Calculated properties

Cs₃Np₂OCl₁₀ [C2/m]; r²SCAN+U; spin splitting between the valence band edges 0.53 eV; opposite-spin conduction band edge above the CBM 0.75 eV
CsNaMnCl₆ (cesium sodium manganese chloride) [P312]; r²SCAN+U+rVV10; spin splitting between the valence band edges 0.01 eV; opposite-spin conduction band edge above the CBM 1.75 eV